Simulation summary

Ga3RhBa (No. 74) by DFT (r2SCAN) => ρλ product along the least favorable axis 43.8 ×10⁻¹⁶ Ω m²
TaBeN2 (No. 186) by DFT (r2SCAN) (remark: the magnetic order is undecided) => total magnetic moment per atom 0.19 μB per atom
moissanite-6H (SiC), C-on-Si antisite defect, site 2b at 1/3 2/3 0.83, in the growth that favours it most by r2SCAN with HSE06 band edges => formation energy in the +1 charge state with the Fermi level at the valence band maximum 3.38 eV, formation energy in the 0 charge state with the Fermi level at the valence band maximum 3.24 eV
LaIrC2 (Cc) by DFT (r2SCAN) => optical dielectric constant (real part, 633 nm) 14, imaginary part of the dielectric function at 633 nm 19
Tl3AgTe2 (No. 14), Cd atom occupying a Tl lattice site (12-fold site), 1 in 12 by hybrid DFT (HSE06) => theoretical maximum bandgap in the neighbourhood of the Fermi energy 0.724 eV, theoretical gap between the highest occupied and lowest unoccupied levels 0.000 eV
Zr3W2N3 (P4/nmm) by DFT (r2SCAN) => total magnetic moment per atom 0.00 μB per atom
hexagonal MoSe2(0001)/trigonal Ge2Sb2Te5(0001) by r2SCAN+rVV10 => work of interfacial separation 0.287 J m⁻², shortest nearest-neighbor distance across the interface 3.63 Å, potential step due to the interface dipole 0.0445 eV
F-43m CdS(111)A on P63/mmc InSe(0001) by r2SCAN+rVV10 with HSE06 band edges => valence-band edge of CdS above that of InSe 0.31 eV, conduction-band edge of CdS above that of InSe 1.30 eV
AlN/GaN interface, strained to Al0.6875Ga0.3125N (0001) by HSE06 + spin-orbit coupling => conduction-band edge of GaN above that of AlN -1.387 eV, theoretical band gap Eg of AlN 5.461 eV, theoretical band gap Eg of GaN 3.303 eV [expt.: the interface of AlN with GaN: conduction band offset = 1.45 eV (in size, (0001) face, AlN on GaN(0001), photoemission)]
Cu3Nb2O8 (P-1) by r2SCAN shifted to the HSE06 gap => long-wavelength index of refraction 2.04, high-frequency dielectric constant 4.18, optical constant n at 589 nm 2.11, birefringence Δn at long wavelengths 0.210, birefringence Δn at 589 nm 0.234, νd 22
Hg2CaCs2Se4 (No. 12) by r2SCAN+rVV10 => m*h,b 0.72 m₀, effective mass of holes at 15° to the a-axis 1.3 m₀, mh at 15° to the (001) plane normal 1.9 m₀
Sn3SiO8 (No. 65) by DFT (PBEsol) => theoretical band gap Eg 1.26 eV
NaLi3Nb4O12 (Im-3m) by DD-PBE0 => theoretical band gap Eg 3.02 eV
1T-HfTe2, -0.8% uniaxial strain along [11-20] by r2SCAN+rVV10 => D(E) averaged from about 0.2 eV below to about 0.2 eV above EF 0.177 states/eV per atom, mean Fermi speed 3.872 10⁵ m/s
perite (BiPbO2Cl) by r2SCAN+rVV10 => particle elongation (Gibbs–Wulff construction) 1.25, degree of flatness of the equilibrium particle shape 1.29, dominant facet family's share of the equilibrium crystal shape (ECS) area 24 %, Wulff-averaged surface energy 0.59 J m⁻², ΔEf (5 nm particle) -1.403 eV per atom, sphericity Ψ of the equilibrium particle shape 0.94
TiV2Sn (Ama2) by DFT (r2SCAN) => N_3d(EF) of Ti in states/(eV·Ti atom) 1.08, N_3d(EF) of V in states/(eV·V atom) 0.81, N_5s(EF) of Sn in states/(eV·Sn atom) 0.012, N_5p(EF) of Sn in states/(eV·Sn atom) 0.11
spinel In2MgO4 by LAK => theoretical band gap Eg 2.82 eV
Y2Se3(10-11) surface (No. 167), 8.8 Å film by DFT (r2SCAN) => surface ionization potential 6.70 eV
ZrHfN2O (No. 107), +0.5% uniaxial strain along [110] by BEEF-vdW => V/N 17.8 A^3/atom
a-SiO2–InTi interface by r2SCAN with HSE06 band edges (remark: a learned potential made the glass; doubtful) => p-type barrier height 5.08 eV
MnSrSbO6 (No. 149), at 300 K by r2SCAN+U => κL 2.9 W/(m K), phonon thermal conductivity of the isotopically pure crystal 2.9 W/(m K), lattice thermal conductivity including grain-boundary scattering (100 nm grains) 2.3 W/(m K), phonon thermal diffusivity 1.3 mm²/s, volumetric heat capacity at constant volume 2.33 MJ/(m³ K), heat-capacity-weighted anharmonic linewidth-to-frequency ratio in percent 2.3
GaKGeSeS3 (No. 1) by DFT (PBEsol) (remark: without LO-TO splitting) => ω_max(Γ) 378 cm-1
IrCo2 (No. 71) by DFT (r2SCAN) => Bader partial charge averaged over Co sites 0.34 e, Bader partial charge averaged over Ir sites -0.69 e
Au2Mg2AsSb (No. 156) by DFT (r2SCAN) (remark: doubtful: it includes the strain energy of another functional's geometry) => enthalpy of formation -0.37 eV per atom